First-principles data

- La2Fe2P2N in C2/m: r²SCAN unit cell volume 245.0 Å³, number of atoms in the cell 14
- Sr8ZnAg in Cmmm: HSE unit cell volume 919.5 Å³, number of formula units Z 2
- P4S5 in P2_1: r²SCAN unit cell volume 470.3 Å³, number of atoms in the cell 18, volume per atom 26.13 Å³
- ilmenite-type LiNbO3: r²SCAN unit cell volume (hexagonal axes, 30 atoms) 334.1 Å³
- cubic CdF2: optB88-vdW unit cell volume (12 atoms) 162.7 Å³, volume per atom 13.56 Å³
- MgScIrGe in F-43m: GGA-PBEsol unit cell volume (16 atoms) 251.3 Å³
- BaSrCa2Pd in P4/mmm: r²SCAN unit cell volume (Z = 1) 207.8 Å³
- zinc-blende CdTe: PET-OMat-S+D3(BJ) (machine-learned potential) unit cell volume (8 atoms) 277.8 Å³
- CsAuC2 in P4/mmm: PBEsol+D3(BJ) unit cell volume (4 atoms) 111.1 Å³
- ScTi3N4 in Cmmm: r²SCAN unit cell volume 158.1 Å³, number of formula units Z 2, volume per atom 9.880 Å³
- wolframite-type FeMoO4 in P2/c: r²SCAN unit cell volume 128.5 Å³, number of formula units Z 2, volume per atom 10.71 Å³
- Na2La2SSe3 in P3m1: HSE unit cell volume 227.3 Å³, number of formula units Z 1
- R8 Si in R-3: Tersoff (force field) unit cell volume (hexagonal axes, 24 atoms) 436.7 Å³, volume per atom 18.20 Å³
- W5Ge3 in P6_3/mcm: SevenNet-0 (machine-learned potential) unit cell volume (Z = 2) 251.2 Å³
- Na21CdZr12O35(NO2) in Pm: HSE unit cell volume 918.7 Å³, number of formula units Z 1, volume per atom 12.76 Å³
- K2NaInI4 in P2/m: PET-OMAD-S (machine-learned potential) unit cell volume (8 atoms) 318.2 Å³